- Y3Mg3PtSi2 (P-62m): r2SCAN energy above the ground-state hull 0.0 meV/atom, atomization energy per atom 4.45 eV/atom, DOS at the Fermi level 0.32 per eV per atom, unrenormalized Sommerfeld coefficient γ0 6.75 mJ/(mol K²), mass per unit volume 5.10 g cm⁻³, formation energy with SOC -0.830 eV/atom
- Y12Ru6Bi intermetallic (Im-3, #204): r2SCAN energy above the ground-state hull 69 meV/atom, atomization energy per atom 5.06 eV/atom, DOS at the Fermi level 0.78 per eV per atom, unrenormalized Sommerfeld coefficient γ0 35.0 mJ/(mol K²), mass per unit volume 6.44 g cm⁻³, formation energy with SOC -0.341 eV/atom
- Sr3Au4As2 (C2/m): r²SCAN+rVV10 energy above the ground-state hull 25 meV/atom, atomization energy per atom 3.95 eV/atom, DOS at the Fermi level 0.19 per eV per atom, unrenormalized Sommerfeld coefficient γ0 3.96 mJ/(mol K²), mass per unit volume 9.04 g cm⁻³, formation energy with SOC -0.929 eV/atom
- non-crystalline Se89In11: r²SCAN+rVV10 (remark: a learned potential made the glass) S_vib at T = 300 K 5.35 k_B per atom, zero-point energy (ZPE) 23.6 meV/atom
- KNa2OsO5 (Immm): r2SCAN energy above the ground-state hull 45 meV/atom, atomization energy per atom 4.34 eV/atom, DOS at the Fermi level 0.17 per eV per atom, unrenormalized Sommerfeld coefficient γ0 3.69 mJ/(mol K²), mass per unit volume 4.86 g cm⁻³, formation energy with SOC -1.534 eV/atom
- VW intermetallic (Fd-3m, #227): PBEsol lowest ω_opt(Γ) (< 0 if imaginary) 193.2 1/cm, isotropically averaged linear thermal expansion coefficient (TEC) at 300 K 5.659 ×10⁻⁶ K⁻¹, Grüneisen parameter at 300 K 1.626, isobaric heat capacity Cp at T = 300 K 47.40 J/(mol K), absolute entropy at 298.15 K 57.34 J/(mol K)
- LiPtPd2 intermetallic (P4/mmm, #123): PBEsol+DMFT Sommerfeld constant 7.556 mJ/(mol K²)
- K2Po5 (C2/m, #12): r²SCAN+rVV10 energy above the ground-state hull 15 meV/atom, atomization energy per atom 2.54 eV/atom, DOS at the Fermi level 0.10 per eV per atom, unrenormalized Sommerfeld coefficient γ0 1.61 mJ/(mol K²), mass per unit volume 6.67 g cm⁻³, formation energy with SOC -0.473 eV/atom
- SrAg2ZnSn intermetallic (Imm2, #44): r2SCAN energy above the ground-state hull 73 meV/atom, atomization energy per atom 2.75 eV/atom, DOS at the Fermi level 0.30 per eV per atom, unrenormalized Sommerfeld coefficient γ0 3.55 mJ/(mol K²), mass per unit volume 6.91 g cm⁻³, formation energy with SOC -0.299 eV/atom
- non-crystalline Al2O3-Li2O-SiO2 (31.8 mol% Li2O and 13.1 mol% SiO2, balance Al2O3): r²SCAN+rVV10 (remark: a learned potential made the glass) S_vib at T = 300 K 1.72 k_B per atom, zero-point energy (ZPE) 88.3 meV/atom
- Y2O2(O2) (C2/m, #12): r2SCAN phonon entropy Sph(50 K) 4.8 J/(mol K), phonon entropy Sph(100 K) 22.8 J/(mol K), phonon entropy Sph(200 K) 70.8 J/(mol K), phonon entropy Sph(298 K) 113.4 J/(mol K), phonon entropy Sph(600 K) 204.6 J/(mol K), phonon entropy Sph(1000 K) 277.8 J/(mol K)
- yttrium ruthenium iridium boride Y2Ru2Ir3B4 (Fmmm, #69): r2SCAN energy above the ground-state hull 0.0 meV/atom, atomization energy per atom 6.85 eV/atom, DOS at the Fermi level 0.53 per eV per atom, unrenormalized Sommerfeld coefficient γ0 13.9 mJ/(mol K²), mass per unit volume 11 g cm⁻³, formation energy with SOC -0.753 eV/atom
- AuCr4Se8 (F-43m): r2SCAN energy above the ground-state hull 46 meV/atom, atomization energy per atom 3.51 eV/atom, DOS at the Fermi level 0.46 per eV per atom, unrenormalized Sommerfeld coefficient γ0 14.0 mJ/(mol K²), mass per unit volume 6.07 g cm⁻³, formation energy with SOC -0.622 eV/atom
- cobalt gallium germanide Co2GaGe (Fm-3m, #225): PBEsol+DMFT Sommerfeld constant 26.392 mJ/(mol K²)
- TiRuFeAl intermetallic (I-4m2, #119): PBEsol+DMFT Sommerfeld constant 17.032 mJ/(mol K²)
- Tm2SiO5 (P21/c): r2SCAN constant-volume heat capacity (Cv, 50 K) 24.0 J/(mol K), constant-volume heat capacity (Cv, 100 K) 60.8 J/(mol K), constant-volume heat capacity (Cv, 200 K) 113.6 J/(mol K), constant-volume heat capacity (Cv, 298 K) 143.2 J/(mol K), constant-volume heat capacity (Cv, 600 K) 180.0 J/(mol K), constant-volume heat capacity (Cv, 1000 K) 192.0 J/(mol K)